Calculated properties

Compound	Symmetry	Case	Theory	Remark	Result
Ti2ScN3	Immm, orthorhombic	-	HSE06	-	density of states within about 0.2 eV of the Fermi energy 0.280 states/eV per atom
Zn3Cd	R-3m	on the lattice of Zn3In	PBEsol	-	density of states within about 0.2 eV of the Fermi energy 0.340 states/eV per atom; polarization-averaged intraband plasma energy 10.14 eV; intraband plasma frequency ωp (E ∥ ab) 10.63 eV; unscreened plasma frequency along c 9.096 eV; ρ × λ (directional average) 7.143 10⁻¹⁶ Ω m²; ρλ figure of merit for basal-plane transport 6.564 10⁻¹⁶ Ω m²
PtY2Si	-	(001)-oriented slab, about 7 Å thick (on the ordered crystal's own axes)	TM	doubtful	density of states within about 0.2 eV of the Fermi energy 0.404 states/eV per atom
La2AlSi	Pmc21	-	PBEsol	-	density of states within about 0.2 eV of the Fermi energy 0.988 states/eV per atom; isotropic shear modulus μ (Hill approximation) 30.61 GPa; polycrystalline Young's modulus (Hill) 78.55 GPa; isotropic Poisson ratio (VRH) 0.283; aggregate compressional wave velocity VP 4.392 km s⁻¹; transverse sound velocity vt of the polycrystalline aggregate 2.416 km s⁻¹
BiInO2	P63/mmc, hexagonal	-	rev-vdW-DF2	-	density of states within about 0.2 eV of the Fermi energy 0.145 states/eV per atom
InSb	P4/nmm, tetragonal	-	LDA (VWN)	-	density of states within about 0.2 eV of the Fermi energy 0.293 states/eV per atom
ScTiZn	P4/nmm	-	BEEF-vdW	-	density of states within about 0.2 eV of the Fermi energy 0.934 states/eV per atom
AlSrSi2	P-3m1, trigonal	on the lattice of LaAlSi2	r²SCAN	doubtful	density of states within about 0.2 eV of the Fermi energy 0.213 states/eV per atom
YLa2O3	P-3m1, trigonal	-1.2% biaxial strain in the (0001) plane	r²SCAN	-	density of states within about 0.2 eV of the Fermi energy 0.466 states/eV per atom; elastic strain energy 2.218 meV/atom; mean biaxial stress (tension positive) -1.938 GPa
Zr2IrP	P21/m	(010) surface, 3.8 Å film	LDA	-	density of states within about 0.2 eV of the Fermi energy 0.856 states/eV per atom
RhIrW2	I4/mmm, tetragonal	-	r²SCAN	-	density of states within about 0.2 eV of the Fermi energy 0.416 states/eV per atom; average Fermi velocity 7.716 10⁵ m/s; polarization-averaged intraband plasma energy 7.081 eV; intraband plasma frequency ωp (E ∥ ab) 7.298 eV; unscreened plasma frequency along c 6.627 eV; ρ × λ (directional average) 8.424 10⁻¹⁶ Ω m²
Sc2Pd2CuAu	Amm2	on the lattice of Sc2Pd2AgAu	r²SCAN	-	density of states within about 0.2 eV of the Fermi energy 0.571 states/eV per atom
Ga2InAuBa	Imm2, orthorhombic	on the lattice of BaZnInGa2	PBEsol	-	density of states within about 0.2 eV of the Fermi energy 0.392 states/eV per atom; polarization-averaged intraband plasma energy 5.233 eV; ρ × λ (directional average) 14.23 10⁻¹⁶ Ω m²
InPd4Co	Cmmm, orthorhombic	on the lattice of AuPd4In	vdW-DF-cx	-	density of states within about 0.2 eV of the Fermi energy 1.097 states/eV per atom; spin polarization P close to the Fermi level -66.45 %; highest spin moment of any atom 1.945 μB
Ni3Ag7	C2/m, monoclinic	-	LDA	-	density of states within about 0.2 eV of the Fermi energy 0.756 states/eV per atom
NiPt2Ta	I4/mmm, tetragonal	-	PBEsol	-	density of states within about 0.2 eV of the Fermi energy 0.415 states/eV per atom; average Fermi velocity 4.902 10⁵ m/s; isotropic shear modulus μ (Hill approximation) 125.8 GPa; polycrystalline Young's modulus (Hill) 328.4 GPa; E − E(Pmmn) 12.38 meV/atom; isotropic Poisson ratio (VRH) 0.306
PbCd2	Fm-3m, cubic	-	LDA	-	density of states within about 0.2 eV of the Fermi energy 0.314 states/eV per atom; average Fermi velocity 10.03 10⁵ m/s; elastic constant C11 40.88 GPa; elastic constant C12 47.14 GPa; elastic constant C44 -3.59 GPa
SnCuNi2	Fm-3m, cubic	+3% uniaxial strain along [110]	r²SCAN	-	density of states within about 0.2 eV of the Fermi energy 0.545 states/eV per atom; average Fermi velocity 6.033 10⁵ m/s; elastic strain energy 1.346 meV/atom; applied uniaxial stress (σ > 0 for tension) 1.207 GPa
MoIr2Zn	P4/mmm	-	HSE06	-	density of states within about 0.2 eV of the Fermi energy 0.368 states/eV per atom; average Fermi velocity 8.276 10⁵ m/s; isotropic shear modulus μ (Hill approximation) 147.5 GPa; polycrystalline Young's modulus (Hill) 373.7 GPa; elastic constant C11 532.6 GPa; elastic constant C12 120.3 GPa
Mo2BP	P63/mmc, hexagonal	-	PBEsol	-	density of states within about 0.2 eV of the Fermi energy 0.596 states/eV per atom; isotropic shear modulus μ (Hill approximation) 121.0 GPa; polycrystalline Young's modulus (Hill) 313.1 GPa; elastic constant C11 362.9 GPa; elastic constant C12 145.0 GPa; elastic constant C13 230.7 GPa
NbHf3C2N2	P-6m2, hexagonal	-	r²SCAN+rVV10	-	density of states within about 0.2 eV of the Fermi energy 0.225 states/eV per atom
InNi2Sc2	-	(100)-oriented slab, about 7 Å thick (on the ordered crystal's own axes), with Cu for the outermost Ni	vdW-DF2	-	density of states within about 0.2 eV of the Fermi energy 0.736 states/eV per atom
full-Heusler GaCo2Zr	-	+1% biaxial strain in the (001) plane	rMS-RPBEl	-	density of states within about 0.2 eV of the Fermi energy 0.366 states/eV per atom; average Fermi velocity 3.740 10⁵ m/s; spin polarization P close to the Fermi level 87.77 %; highest spin moment of any atom 0.725 μB; elastic strain energy 2.217 meV/atom; mean biaxial stress (tension positive) 2.497 GPa
GaAu3Mn	P21/m, monoclinic	spins ferromagnetic	PBEsol	-	density of states within about 0.2 eV of the Fermi energy 0.309 states/eV per atom; spin polarization P close to the Fermi level -3.98 %; highest spin moment of any atom 3.886 μB
ScMg3Te4	Cmmm, orthorhombic	on the lattice of Mg3YTe4	r²SCAN	-	density of states within about 0.2 eV of the Fermi energy 0.573 states/eV per atom
Au7Pd5	C2/m, monoclinic	(100)-oriented surface, 19.3 Å film	r²SCAN	-	density of states within about 0.2 eV of the Fermi energy 0.490 states/eV per atom
BaPtIn3	I4mm	(100) surface, 9.5 Å film	v2-sregTM	-	density of states within about 0.2 eV of the Fermi energy 0.554 states/eV per atom
NbRuCoPt	Pmmm	+1.5% biaxial strain in the (001) plane	WC	-	density of states within about 0.2 eV of the Fermi energy 0.789 states/eV per atom; average Fermi velocity 3.555 10⁵ m/s
Cs2Lu2Bi2S	I4/mmm	+2.4% uniaxial strain along [100]	HSE06	-	density of states within about 0.2 eV of the Fermi energy 0.192 states/eV per atom
MnPd4Cu3Ni	Fmm2	at 2 GPa	HSE06	-	density of states within about 0.2 eV of the Fermi energy 0.241 states/eV per atom; spin polarization P close to the Fermi level -11.58 %; highest spin moment of any atom 4.211 μB
Mo2Nb3N5	P-6m2	-	mBEEF	-	density of states within about 0.2 eV of the Fermi energy 0.391 states/eV per atom
HfBaSb2	R-3m, rhombohedral	on the lattice of BaHfAs2	v2-sregTM	-	density of states within about 0.2 eV of the Fermi energy 0.219 states/eV per atom; average Fermi velocity 6.784 10⁵ m/s